Calculated properties

## Heusler HoCu2In
PBEsol results
cell volume V (16 atoms): 274.9 Å³

## C10H10Cl2HgN6O2 [P-1]
PET-OMAD-S+D3(BJ) (machine-learned potential) results
unit-cell volume (31 atoms): 324.2 Å³
volume per atom: 10.46 Å³